Computed values

formula & space group & method & density of electronic states at ε_F [per eV per atom] \\
\hline
BeCu2GeSe4 & I-42m, No. 121 & r2SCAN & 0.017 \\